At the PBEsol level, Si: silicon with 2 Cu and 1 H added, and 1 Si removed, in charge state +1, structure 47cdc3 shows a relative energy (starting structure = 0) of -1.48 eV.